First-principles data

isotropic Eliashberg theory in PBEsol, with spin-orbit coupling run on NiAs-type RhBi [P6_3/mmc, hexagonal] finished: superconducting critical temperature T_c (isotropic Migdal–Eliashberg, SOC included) = 4.3 K